Within PBEsol+DMFT, BaKO6V2 [Fm-3m, no. 225] is found to have a Sommerfeld constant of 9.30 mJ/(mol K²).
Within DFT (r2SCAN), AsScSe [I4/mmm, no. 139] is found to have an energy above the hull (EAH) of 90 meV per atom, a cohesive energy per atom of 4.50 eV atom⁻¹, a DOS at E_F of 0.10 per eV per atom, a bare Sommerfeld coefficient of 0.72 mJ/(mol K²) and a crystal density of 5.59 g/cc.
AgCoP [P4/nmm, no. 129] was studied in PBEsol+DMFT, where its Sommerfeld constant equals 8.910 mJ/(mol K²).
Within DFT (r2SCAN), Mn2Ni9Zr [P4/mmm, no. 123] is found to have an energy above the hull (EAH) of 37 meV per atom, a cohesive energy per atom of 4.75 eV atom⁻¹, a DOS at E_F of 0.53 per eV per atom, a bare Sommerfeld coefficient of 15.0 mJ/(mol K²) and a crystal density of 8.57 g/cc.
Mg4CdTe5 [P3m1] was studied in r2SCAN+rVV10, where its S_vib(50 K) equals 79 J/(mol K), its S_vib(100 K) equals 172 J/(mol K), its S_vib(200 K) equals 310 J/(mol K), its S_vib(298 K) equals 402 J/(mol K), its S_vib(600 K) equals 571 J/(mol K) and its S_vib(1000 K) equals 697 J/(mol K).
Within r2SCAN+rVV10, Bi2La7N2Sb [I4/mmm, no. 139] is found to have an energy above the hull (EAH) of 36 meV per atom, a cohesive energy per atom of 5.17 eV atom⁻¹, a DOS at E_F of 0.80 per eV per atom, a bare Sommerfeld coefficient of 22.6 mJ/(mol K²), a crystal density of 7.54 g/cc and a SOC-corrected formation energy of -1.241 eV atom⁻¹.
Ga2Mn [I4/mmm, no. 139] was studied in PBEsol+DMFT, where its Sommerfeld constant equals 30.42 mJ/(mol K²).
Within DFT (r2SCAN), As7GeTi4 [Pm, no. 6] is found to have an energy above the hull (EAH) of 49 meV per atom, a cohesive energy per atom of 4.23 eV atom⁻¹, a DOS at E_F of 0.25 per eV per atom, a bare Sommerfeld coefficient of 7.0 mJ/(mol K²) and a crystal density of 6.51 g/cc.